orthorhombic BGaIn₂P₄ (space group Pmm2)
functional: HSE06
cell volume (Z = 1): 161.9 Å³

orthorhombic Hg₃Pb₂SeTe₄ (space group Immm)
functional: r²SCAN
conventional cell volume: 599.6 Å³
number of atoms in the cell: 20

tetragonal Al₄Hf₄Ir₄Mn₂NiPt (space group I4̄2m)
functional: SevenNet-0 (machine-learned potential)
volume of the unit cell: 490.6 Å³
number of atoms in the cell: 32
volume per atom: 15.33 Å³

RbNa5As2 (space group P3m1)
functional: PET-OMAD-S+D3(BJ) (machine-learned potential)
unit cell volume: 206.2 Å³
number of atoms in the cell: 8

rhombohedral Al₄Ni₂PtW (space group R3m)
functional: SevenNet-0 (machine-learned potential)
conventional cell volume (hexagonal axes, 24 atoms): 325.1 Å³

triclinic Nb₄₈NiSi₁₅ (space group P1)
functional: r²SCAN
unit cell volume (Z = 1): 1087 Å³

cubic CsF₃Mn (space group Pm3̄m)
functional: PBEsol
unit-cell volume (Z = 1): 78.66 Å³

chalcopyrite AlLiTe₂
functional: r²SCAN
cell volume (16 atoms): 482.6 Å³

ScFe2 (space group Fd-3m)
functional: SevenNet-l3i5 (machine-learned potential)
unit cell volume (24 atoms): 338.6 Å³
volume per atom: 14.11 Å³

orthorhombic Al₂As₂Ga₂PSb (space group Ama2)
functional: r²SCAN
unit cell volume: 756.3 Å³
number of formula units Z: 4

orthorhombic GaOPZn (space group Pmc2₁)
functional: r²SCAN
unit cell volume: 125.1 Å³
number of formula units Z: 2

monoclinic Al₃AsIn₄P₆ (space group Cm)
functional: PBEsol
cell volume V: 656.3 Å³
number of formula units Z: 2

Cu2ZnSiTe4 (space group I-4)
functional: r2SCAN+rVV10
unit cell volume: 419.5 Å³
number of atoms in the cell: 16

MnAlSn (space group Pnma)
functional: PBEsol
unit cell volume (Z = 4): 182.0 Å³

triclinic NbO₂₄P₆V₃ (space group P1)
functional: r2SCAN+U
volume of the unit cell (Z = 1): 447.1 Å³
volume per atom: 13.15 Å³

rhombohedral Al₂SeSi (space group R3̄m)
functional: r²SCAN
conventional cell volume (hexagonal axes, Z = 3): 221.3 Å³

tetragonal Cu₂Si₂U (space group P4/nmm)
functional: PBEsol
volume of the conventional unit cell (Z = 2): 152.0 Å³

cubic Fe₃H₂₂Mg₄Yb₄ (space group P4̄3m)
functional: r²SCAN
cell volume V (Z = 1): 283.8 Å³

cubic BiO₃Ru (space group Pm3̄m)
functional: PBE
unit cell volume (Z = 1): 63.08 Å³

trigonal C₈Si₅Zr₃ (space group P3m1)
functional: r²SCAN
volume of the unit cell: 201.1 Å³
number of formula units Z: 1
volume per atom: 12.57 Å³

rhombohedral Co₄Fe₂Pd (space group R3m)
functional: PBEsol
conventional cell volume (hexagonal axes, Z = 3): 239.1 Å³

hexagonal CaGaGeRh₃ (space group P6̄m2)
functional: AM05
unit cell volume: 101.5 Å³
number of formula units Z: 1
volume per atom: 16.92 Å³

orthorhombic CaO₄Ti₂ (space group Cmcm)
functional: r²SCAN
volume of the conventional unit cell: 299.0 Å³
number of formula units Z: 4
volume per atom: 10.68 Å³

tetragonal Ba₄Hf₃S₁₀ (space group I4/mmm)
functional: MACE-MPA-0+D3(BJ) (machine-learned potential)
volume of the unit cell (Z = 2): 859.1 Å³